Calculated properties

1. KTaF$_6$ (P4$_2$/mcm, no. 132): r2SCAN unit cell volume 268.0 Å³, number of formula units Z 2, volume per atom 16.75 Å³